DFT results

r2SCAN meta-GGA run on ZrHf2B6 [P6/mmm] finished: DOS near EF (about ±0.2 eV) = 0.091 states/eV per atom
r2SCAN meta-GGA run on half-Heusler MnNiSb [F-43m], (110) surface, ending in MnNiSb over MnNiSb finished: mean in-plane tensile surface stress = 1.1 N/m
r2SCAN meta-GGA run on Y₂Mg₃ [P4/mmm, no. 123] finished: maximum ρλ over the transport axes = 46.5 ×10⁻¹⁶ Ω m², transport spin polarisation = 9 %
r2SCAN meta-GGA run on Pd9ZnIn2 [P4/mmm] finished: ħω_p (intraband, unscreened) = 5.05 eV, lowest principal unscreened plasma frequency = 4.91 eV, plasmonic FOM (−Re ε/Im ε) at 633 nm = 0.42, solar absorptance of an opaque sample = 35 %, daylight transmittance of a 10 nm film = 21 %, width of the photon-energy range with hyperbolic dispersion = 0.00 eV